DFT results

| formula | symmetry | method | result |
|---|---|---|---|
| rhombohedral Ni9 Sc2 Y1 | R-3m | r²SCAN + spin-orbit coupling | magnetic anisotropy constant -0.18 MJ/m³; magnetic anisotropy energy -0.019 meV per magnetic atom; spin magnetisation 0.14 T |
| monoclinic Cr2 K2 Mn1 S6 | C2/m | r²SCAN + spin-orbit coupling | magnetic anisotropy constant 0.0037 MJ/m³; magnetic anisotropy energy 0.0018 meV per magnetic atom; spin magnetisation 0.44 T |
| tetragonal Mn2 Si2 Sr1 | I4/mmm | r²SCAN + spin-orbit coupling | magnetic anisotropy constant 0.35 MJ/m³; magnetic anisotropy energy 0.10 meV per magnetic atom |
| hexagonal C2 Ga1 Mn3 | P6_3/mmc | r²SCAN + spin-orbit coupling | magnetic anisotropy constant -0.66 MJ/m³; magnetic anisotropy energy -0.087 meV per magnetic atom |
| orthorhombic Ga5 Mn1 Sc6 | Immm | r²SCAN + spin-orbit coupling | magnetic anisotropy constant 0.099 MJ/m³; magnetic anisotropy energy 0.14 meV per magnetic atom; spin magnetisation 0.12 T |
| tetragonal Au1 Fe1 P1 Sr1 | P4/nmm | r²SCAN + spin-orbit coupling | magnetic anisotropy constant 0.27 MJ/m³; magnetic anisotropy energy 0.14 meV per magnetic atom |
| monoclinic Au1 Cr1 Pd4 | C2/m | r²SCAN + spin-orbit coupling | magnetic anisotropy constant 1.29 MJ/m³; magnetic anisotropy energy 0.73 meV per magnetic atom |
| tetragonal Ge1 Mn1 O1 S1 | P4/nmm | r²SCAN + spin-orbit coupling | magnetic anisotropy constant -0.20 MJ/m³; magnetic anisotropy energy -0.082 meV per magnetic atom |